| formula | symmetry | system | theory | remark | result |
|---|---|---|---|---|---|
| Ga4SiO8 | C2/m | electrons in the conduction band | r2SCAN+SOC | - | maximum S²σ/τ at 300 K 2.3 ×10¹⁰ W/(m K² s); maximum S²σ/τ at 600 K 6.5 ×10¹⁰ W/(m K² s); maximum S²σ/τ at 900 K 12 ×10¹⁰ W/(m K² s) |
| ScIrGe | Pnma | electrons in the conduction band | HSE06+SOC | - | maximum S²σ/τ at 300 K 8.9 ×10¹⁰ W/(m K² s); maximum S²σ/τ at 600 K 24 ×10¹⁰ W/(m K² s); maximum S²σ/τ at 900 K 27 ×10¹⁰ W/(m K² s) |
| Na3AlP2 | Ibam | electrons | r2SCAN+SOC | - | maximum S²σ/τ at 300 K 8.3 ×10¹⁰ W/(m K² s); maximum S²σ/τ at 600 K 28 ×10¹⁰ W/(m K² s); maximum S²σ/τ at 900 K 50 ×10¹⁰ W/(m K² s) |
| SrMgBiF | P4/nmm | electrons | r2SCAN+SOC | The undoped crystal's own electrons and holes change the coefficient by 10 μV/K or more up to 10¹⁸ per cm³ at 900 K, and the second set's often at heavier doping and lower temperature too. Those values hang on the gap, and on giving electrons and holes the same relaxation time. r2SCAN usually makes a gap too narrow. HSE06 gives these bands a gap of 0.78 eV | peak τ-scaled power factor σS²/τ at 300 K under the constraint abs(S) ≥ 100 μV K⁻¹ 3.3 ×10¹⁰ W/(m K² s); peak τ-scaled power factor σS²/τ at 600 K under the constraint abs(S) ≥ 100 μV K⁻¹ 22 ×10¹⁰ W/(m K² s) |